Simulation summary

Formula  Space group  Functional  Remark  Result
hexagonal ZnTe  #186  LDA  -  unit cell volume 109.4 Å³; number of atoms in the cell 4; volume per atom 27.34 Å³
In2SeI4  #139  rev-vdW-DF2  -  unit cell volume (Z = 2) 573.3 Å³
Li2ZrWO6  R3  r²SCAN  -  cell volume V (hexagonal axes, 30 atoms) 322.1 Å³
Ti5Co4Al  P4/mmm  PET-OMat-S (machine-learned potential)  -  unit cell volume (10 atoms) 138.6 Å³
LaAg3Zn2  #194  PET-OMAD-S (machine-learned potential)  -  cell volume V (Z = 2) 233.8 Å³; volume per atom 19.48 Å³
Sr2CaMoO6  I4/m  GGA-PBE  -  cell volume V (20 atoms) 282.8 Å³; volume per atom 14.14 Å³
Y2Sc2HfZrO10  #8  GGA-PBE  -  unit cell volume 471.7 Å³; number of formula units Z 2; volume per atom 14.74 Å³
Cd2ZnTe2Se  #36  HSE06  -  volume of the conventional unit cell (24 atoms) 739.9 Å³; volume per atom 30.83 Å³
Ag2CdGeSeS3  #8  GGA-PBEsol  -  unit-cell volume (16 atoms) 368.7 Å³
Ba6FeCoC8  P-1  HSE06  doubtful  unit-cell volume (Z = 1) 345.5 Å³; volume per atom 21.59 Å³
Li2CdTi6C3  Cm  GGA-PBEsol  -  volume of the conventional unit cell (24 atoms) 349.0 Å³; volume per atom 14.54 Å³
Cu2In2SiGeSe8  #5  GGA-PBEsol  -  unit cell volume 689.6 Å³; number of atoms in the cell 28
NaAg3Ti2O6  C2/m  HSE06  -  unit cell volume 310.6 Å³; number of atoms in the cell 24; volume per atom 12.94 Å³
Ti2Pt3Ga  #123  GGA-PBEsol  -  cell volume (6 atoms) 91.32 Å³
In2Al3As4Sb  Cm  GGA-PBEsol  -  unit cell volume (20 atoms) 519.0 Å³; volume per atom 25.95 Å³
NaAgHgSiTe4  #82  HSE06  -  cell volume V (Z = 2) 535.1 Å³